Calculated properties

| compound | symmetry | case | method | lowest optical phonon frequency at Γ (imaginary shown as negative) [cm⁻¹] |
|---|---|---|---|---|
| cubic cesium silver antimony bromide | - | - | r2SCAN | 12.24 |
| hexagonal Mn2N (dimanganese nitride) | P6_3/mmc | +3.6% biaxial strain in the (0001) plane | HSE06 | 161.7 |
| rhombohedral B1 Zr2 | R-3m | - | r2SCAN | 48.62 |
| chalcopyrite ZnGeAs2 | I-42d | at 2 GPa | PBEsol | 62.85 |